Q: What does r²SCAN+rVV10 give for Dy2Mn12P7 (P-6)?
A: The unit-cell volume is 292.3 Å³ and the number of formula units Z is 1.

Task: estimate the PET-OMat-S (machine-learned potential) result for MgCdZr2Ni4In2 (Amm2).
Answer: cell volume (20 atoms) 343.7 Å³ and volume per atom 17.18 Å³

Task: estimate the DFT (r2SCAN) result for Na2CN2 (C2/m).
Answer: unit cell volume 127.8 Å³ and number of atoms in the cell 10

Q: What does AM05 give for AuCd2AlTe4 (I-42m)?
A: The unit cell volume is 512.8 Å³ and the number of formula units Z is 2.

Task: estimate the SevenNet-l3i5 (machine-learned potential) result for L12 FePt3 (Pm-3m) (remark: not the ground state).
Answer: volume of the unit cell (Z = 1) 59.19 Å³

Q: What does DFT (r2SCAN) give for CaAu2Al (Pnma)?
A: The unit cell volume is 327.0 Å³ and the number of formula units Z is 4.

Task: estimate the hybrid DFT (HSE06) result for CuZn4AlS6 (P2_1).
Answer: unit-cell volume (Z = 2) 469.4 Å³

Task: estimate the DFT (r2SCAN) result for H8NC3Cl (P21/c).
Answer: unit-cell volume 495.3 Å³, number of formula units Z 4 and volume per atom 9.525 Å³

Q: What does PET-OMat-S (machine-learned potential) give for Ga3B2P5 (R3m)?
A: The unit cell volume (hexagonal axes) is 509.9 Å³ and the number of atoms in the cell is 30.

Q: What does r²SCAN+SOC give for Pt6In8Si (R-3)?
A: The cell volume (hexagonal axes, Z = 3) is 875.3 Å³.

Task: estimate the MACE-MPA-0 (machine-learned potential) result for Cd2Mg5S7 (R3m).
Answer: unit cell volume (hexagonal axes, 42 atoms) 1011 Å³

Q: What does HSEsol give for Ni2CuGa (P4/mmm)?
A: The unit-cell volume is 44.31 Å³ and the number of atoms in the cell is 4.

Task: estimate the r²SCAN+SOC result for KGaTe2 (I-42d).
Answer: unit-cell volume 583.3 Å³ and number of atoms in the cell 16

Task: estimate the r²SCAN+rVV10 result for BaUO3 (Pnma).
Answer: volume of the unit cell (Z = 4) 341.8 Å³

Task: estimate the hybrid DFT (HSE06) result for InGa5AlAs7 (R3m).
Answer: volume of the conventional unit cell (hexagonal axes, Z = 3) 995.6 Å³

Task: estimate the hybrid DFT (HSE06) result for TaVN2 (P31m).
Answer: unit cell volume (Z = 3) 122.3 Å³

Q: What does revTPSS give for tetragonal scheelite BiVO4?
A: The volume of the conventional unit cell is 306.2 Å³, the number of formula units Z is 4 and the volume per atom is 12.76 Å³.

Task: estimate the N12 result for CsRbC2N2 (Pmm2).
Answer: unit cell volume 175.3 Å³ and number of atoms in the cell 6

Task: estimate the DFT (r2SCAN) result for Ti3P-type Ta3Si.
Answer: volume of the conventional unit cell (Z = 8) 537.0 Å³

Task: estimate the r²SCAN-L result for L12 Pt3Mg.
Answer: unit cell volume 62.08 Å³ and number of atoms in the cell 4

Task: estimate the r²SCAN+D4 result for HgIBr (Pnma).
Answer: volume of the conventional unit cell (12 atoms) 444.8 Å³

Q: What does r²SCAN+U give for NaNpSn2I8 (P2/m)?
A: The unit cell volume is 519.0 Å³, the number of atoms in the cell is 12 and the volume per atom is 43.25 Å³.

Q: What does PET-MAD-S 1.6 (machine-learned potential) give for MoAlGe (Fmm2)?
A: The cell volume (12 atoms) is 178.7 Å³.

Q: What does PET-OMat-S (machine-learned potential) give for MgIn4Ga4 (I4/mmm) (remark: doubtful: it relaxed to a cell whose proportions differ from the given one's by over 8%)?
A: The cell volume (18 atoms) is 411.1 Å³.